{"formula": "cubic TaBiMgBaO6", "sg": "F-43m", "xc": "HSE06 hybrid DFT", "conventional cell volume [Å³]": 514.9, "number of formula units Z": 4}